First-principles data

According to PBEsol+DMFT, the (100) surface of Co3Si in Pmmn (4.0 Å film) has an electronic heat capacity coefficient γ of 86.68 mJ/(mol K²).

At the PBEsol+DMFT level, Mn6CN2 in P-31m shows an electronic heat capacity coefficient γ of 128.70 mJ/(mol K²).

At the r²SCAN level, Yb2Ni3B6 in Cmmm shows an energy above hull of 15 meV/atom, a cohesive energy of 5.54 eV/atom, a states at Fermi level of 0.89 per eV per atom, an unenhanced Sommerfeld coefficient of 23.0 mJ/(mol K²), a density of 8.66 g/cm³ and a formation energy with spin-orbit coupling of -0.547 eV/atom.

According to PBEsol+DMFT, VWSe2Te2 in P-6m2 has an electronic heat capacity coefficient γ of 22.614 mJ/(mol K²).

According to r²SCAN, YScIr in C2/m has an energy above hull of 82 meV/atom, a cohesive energy of 5.85 eV/atom, a states at Fermi level of 0.89 per eV per atom, an unenhanced Sommerfeld coefficient of 6.30 mJ/(mol K²), a density of 7.97 g/cm³ and a formation energy with spin-orbit coupling of -0.759 eV/atom.

According to r2SCAN+rVV10, AsP in P21/m has an energy above hull of 57 meV/atom, a cohesive energy of 3.25 eV/atom, a states at Fermi level of 0.06 per eV per atom, an unenhanced Sommerfeld coefficient of 0.28 mJ/(mol K²) and a density of 3.74 g/cm³.

According to r2SCAN+rVV10, amorphous Zn53In22Ga16Sn9 oxide (remark: a learned potential made the glass) has a vibrational entropy at 300 K of 2.68 k_B per atom and a zero-point energy of 61.3 meV/atom.

At the PBEsol+DMFT level, TaRh2B4 in Immm shows an electronic heat capacity coefficient γ of 3.997 mJ/(mol K²).

According to r²SCAN, FeCo2B in Pnma has an isochoric heat capacity (50 K) of 10.4 J/(mol K), an isochoric heat capacity (100 K) of 38.0 J/(mol K), an isochoric heat capacity (200 K) of 69.6 J/(mol K), an isochoric heat capacity (298 K) of 82.8 J/(mol K), an isochoric heat capacity (600 K) of 94.8 J/(mol K) and an isochoric heat capacity (1000 K) of 98.0 J/(mol K).

At the r²SCAN level, Ti2RuPt in Cmcm shows an energy above hull of 65 meV/atom, a cohesive energy of 6.19 eV/atom, a states at Fermi level of 0.68 per eV per atom, an unenhanced Sommerfeld coefficient of 6.44 mJ/(mol K²), a density of 10.78 g/cm³ and a formation energy with spin-orbit coupling of -0.857 eV/atom.

According to PBEsol+DMFT, 1T-VSe2 has an electronic heat capacity coefficient γ of 11.910 mJ/(mol K²).

At the r²SCAN level, Al7C3N3 in P63mc shows a bulk modulus at 300 K of 175 GPa, a heat capacity at constant pressure at 300 K of 213 J/(mol K), a specific heat at 300 K of 0.799 J/(g K) and an electrons part of heat capacity of 1 J/(mol K).

At the r²SCAN level, LiSr2Pd4As3 in P-4m2 shows an energy above hull of 16 meV/atom, a cohesive energy of 3.88 eV/atom, a states at Fermi level of 0.44 per eV per atom, an unenhanced Sommerfeld coefficient of 10.3 mJ/(mol K²) and a density of 7.12 g/cm³.

At the r²SCAN level, Ag4Au8Ga in Pmm2 shows an energy above hull of 53 meV/atom, a cohesive energy of 3.25 eV/atom, a states at Fermi level of 0.25 per eV per atom, an unenhanced Sommerfeld coefficient of 7.7 mJ/(mol K²), a density of 14.41 g/cm³ and a formation energy with spin-orbit coupling of -0.039 eV/atom.

At the PBEsol+DMFT level, the IrNi(100) surface in I41/amd (film thickness 3.6 Å) shows an electronic heat capacity coefficient γ of 17.372 mJ/(mol K²).

At the r²SCAN level, Ta5Nb4Al in C2/m shows an energy above hull of 56 meV/atom, a cohesive energy of 6.97 eV/atom, a states at Fermi level of 0.97 per eV per atom, an unenhanced Sommerfeld coefficient of 22.8 mJ/(mol K²), a density of 12.18 g/cm³ and a formation energy with spin-orbit coupling of -0.060 eV/atom.

According to PBEsol+DMFT, Ni8CuAg in P4/m (on the lattice of Pt8CuAg) has an electronic heat capacity coefficient γ of 486.3 mJ/(mol K²).

At the PBEsol+DMFT at 600 K with a fixed double counting level, Cs2Ni3Te4 in Ibam (double counting: fixed, bands: pbesol, kelvin: 600) shows a magnetic ions' share of the states at the poorer edge of the gap by DMFT, taken as 0 if there is no gap or a wide band sets it of 0.00 % and an electronic heat capacity coefficient by DMFT of 26.1 mJ/(mol K²).

At the r²SCAN level, YNi2Al in R-3m shows an energy above hull of 22 meV/atom, a cohesive energy of 4.80 eV/atom, a states at Fermi level of 0.61 per eV per atom, an unenhanced Sommerfeld coefficient of 5.72 mJ/(mol K²) and a density of 5.80 g/cm³.

According to r2SCAN+DMFT at 600 K with a fixed double counting, TiTa5C6 in C2/m has a magnetic ions' share of the states at the poorer edge of the gap by DMFT, taken as 0 if there is no gap or a wide band sets it of 0.00 % and an electronic heat capacity coefficient by DMFT of 9.0 mJ/(mol K²).

At the r²SCAN level, FeCo2RhN in P4/mmm shows an energy above hull of 56 meV/atom, a cohesive energy of 4.92 eV/atom, a states at Fermi level of 0.60 per eV per atom, an unenhanced Sommerfeld coefficient of 7.10 mJ/(mol K²) and a density of 8.88 g/cm³.

According to r²SCAN, Zr2CuSi2 in C2/m has an energy above hull of 7 meV/atom, a cohesive energy of 5.73 eV/atom, a states at Fermi level of 0.42 per eV per atom, an unenhanced Sommerfeld coefficient of 5.00 mJ/(mol K²) and a density of 6.14 g/cm³.

At the r2SCAN+U level, Zn2VO(PO4)2 in I4cm shows an isochoric heat capacity (50 K) of 46 J/(mol K), an isochoric heat capacity (100 K) of 106 J/(mol K), an isochoric heat capacity (200 K) of 186 J/(mol K), an isochoric heat capacity (298 K) of 235 J/(mol K), an isochoric heat capacity (600 K) of 304 J/(mol K) and an isochoric heat capacity (1000 K) of 330 J/(mol K).

At the r²SCAN level, Sr2Pd6Si in R-3m shows an energy above hull of 0.0 meV/atom, a cohesive energy of 4.36 eV/atom, a states at Fermi level of 0.23 per eV per atom, an unenhanced Sommerfeld coefficient of 4.86 mJ/(mol K²) and a density of 8.37 g/cm³.

At the r²SCAN level, Sc8FeCu2 in C2/m shows an energy above hull of 26 meV/atom, a cohesive energy of 4.17 eV/atom, a states at Fermi level of 0.39 per eV per atom, an unenhanced Sommerfeld coefficient of 10.1 mJ/(mol K²) and a density of 4.10 g/cm³.

At the r2SCAN+rVV10 level, amorphous Zr61Ti39 oxide (remark: a learned potential made the glass) shows a vibrational entropy at 300 K of 2.14 k_B per atom and a zero-point energy of 71.2 meV/atom.

At the PBEsol level, ZrOTe in P4/nmm shows a lowest optical phonon at the zone centre (negative if imaginary) of 71.59 cm⁻¹, a mean linear thermal expansion coefficient at 300 K of 11.52 10⁻⁶/K, a mean Grüneisen parameter at 300 K of 0.596, a heat capacity at constant pressure at 300 K of 65.40 J/(mol K) and an entropy at 298.15 K of 85.95 J/(mol K).

At the PBEsol+DMFT level, MnGaB in Cmmm shows an electronic heat capacity coefficient γ of 6.993 mJ/(mol K²).

According to PBEsol+DMFT, Ti2AlN in P63/mmc has an electronic heat capacity coefficient γ of 5.220 mJ/(mol K²). As measured, it has a Sommerfeld coefficient of 5.92 mJ/(mol K²) (MAX phase, low-temperature heat capacity).

At the r2SCAN+rVV10 level, La4BiTe3 in R-3m shows an energy above hull of 4 meV/atom, a cohesive energy of 5.09 eV/atom, a states at Fermi level of 0.58 per eV per atom, an unenhanced Sommerfeld coefficient of 10.88 mJ/(mol K²), a density of 6.93 g/cm³ and a formation energy with spin-orbit coupling of -1.707 eV/atom.

According to r²SCAN, La3Pt4Al4 in Immm has an energy above hull of 0.0 meV/atom, a cohesive energy of 5.63 eV/atom, a states at Fermi level of 0.43 per eV per atom, an unenhanced Sommerfeld coefficient of 11.2 mJ/(mol K²), a density of 9.60 g/cm³ and a formation energy with spin-orbit coupling of -1.170 eV/atom.

At the r²SCAN level, Y2H2S in P-3m1 shows an energy above hull of 0.0 meV/atom, a cohesive energy of 4.61 eV/atom, a states at Fermi level of 0.14 per eV per atom, an unenhanced Sommerfeld coefficient of 1.70 mJ/(mol K²) and a density of 4.55 g/cm³.